Within DFT (r2SCAN), W5Ge3 [P4/mmm] is found to have a formation energy per atom of 0.28 eV atom⁻¹.
O_{N} (next to 3 Mo and 3 Ru) in molybdenum chromium ruthenium nitride Mo2CrRuN4 [P-3m1] (1 in 16) was studied in DFT (PBEsol), where its substitution energy E_sub equals -1.09 eV.
Within DFT (r2SCAN), the manganese cobalt carbide Mn2Co6C [Fm-3m] is found to have an average volume of manganese atoms by Bader partitioning of 10.7 Å3, an average volume of cobalt atoms by Bader partitioning of 11.2 Å3 and an average volume of carbon atoms by Bader partitioning of 7.6 Å3.
Within r²SCANh, zinc-blende InSb [F-43m] (on the r2SCAN+rVV10 structure) is found to have a computed Eg^dir of 0.51 eV. As measured, it has a band gap of 0.18 eV (zincblende, 298 K).
Within DFT (r2SCAN), AgAlGeS4 [I-4] (at 600 K) is found to have a third-order force as a percentage of the second-order force for classical thermal displacements of 26, a 100 × τ_4ph⁻¹/τ_total⁻¹ for heat-carrying modes of 30 and an off-diagonal contribution to lattice thermal conductivity in percent of 17.
Within r²SCAN+rVV10, Ba2ZnN2(110) (I4/mmm) with a Ta(110) (Im-3m) overlayer is found to have a shortest nearest-neighbor distance across the interface of 1.96 Å and a dipole potential step across the interface of 2.99 eV.
AlGa3InAs2Sb3 [Cm] (at 1.5 GPa) was studied in DFT (r2SCAN), where its min. optical phonon freq. at Γ (imag. as negative) equals 40.35 1/cm.
Within DFT (r2SCAN), the zinc indium oxide Zn2In2O5 [P63/mmc] is found to have a frequency of the most intense IR-active phonon of 307 1/cm, an infrared intensity IIR of the strongest IR-active phonon of 2546 km/mol, a sum of IR intensities of 5116 km/mol and a highest polar longitudinal optical phonon frequency of 730 1/cm.
C16H14CuI2N2O5 [P-1] was studied in r²SCAN+rVV10, where its saturation magnetization equals 0.026 T.
Within GW (G0W0@r²SCAN), ordered Ba0.75Sr0.25O [Pm-3m] is found to have a computed bandgap of 4.05 eV.
the Sc-Ru-Bi compound ScRu2Bi [Fm-3m] was studied in hybrid DFT (HSE06) (remark: doubtful: it includes the strain energy of another functional's geometry), where its formation energy per atom equals -0.54 eV atom⁻¹.
the gadolinium telluride Gd4Te7 [P-42m] was studied in hybrid DFT (HSE06), where its computed bandgap equals 0.00 eV.